GGA-PBEsol gives O3-NaRhO2 a bulk modulus K of 129 GPa.
r²SCAN predicts that monoclinic BaPb2WO6 in P21/m, monoclinic has a bulk modulus K of 23 GPa.